First-principles data

r²SCAN gives BaBeF4 in Pnma a mean force-constant self-term for Ba of 99 N/m, a mean force-constant self-term for Be of 313 N/m and a mean force-constant self-term for F of 130 N/m.

r2SCAN+U gives Rb₂NpO₂F₄ in C2/m an O 2p orbital occupancy per atom of 4.4, an O 2p-band center vs. VBM (occupied states) of -2.34 eV, a F 2p orbital occupancy per atom of 5.6 and a F 2p-band center vs. VBM (occupied states) of -2.72 eV.

PBEsol+DMFT predicts that V3W2Al in P4/mmm has a calculated energy band gap of 0.00 eV.

DD-r2SCANH with spin-orbit coupling gives WO₃ in Fd3̄m a calculated energy band gap of 4.32 eV. Measurements on WO3 (P21/c) find a band gap of 2.6 eV (n-type).